Within r2SCAN+rVV10, CdAu2GeTe4 (space group I-4) is found to have a magnetic moment of 0.00 μB/atom. Within r2SCAN, MnPd7Sb2 (space group I4/mmm) is found to have a magnetic moment of 0.45 μB/atom. LuCr2Zn4 (space group I4/mmm) was studied in r2SCAN, where its magnetic moment equals 0.00 μB/atom. Fe3N2 (space group I4/mmm) (+1.5% uniaxial strain along [100], other dimensions held) was studied in WC (remark: not the ground state), where its magnetic moment equals 0.00 μB/atom. 1T-TaSe2 (space group P-3m1) was studied in r2SCAN+rVV10, where its magnetic moment equals 0.00 μB/atom. Within r2SCAN+rVV10, ZnRh2O4 spinel is found to have a magnetic moment of 0.00 μB/atom. Within HSE06, Mg3VO4 (space group Cmmm) is found to have a magnetic moment of 0.00 μB/atom. VCrAlC (space group P63mc) was studied in r2SCAN, where its magnetic moment equals 0.00 μB/atom.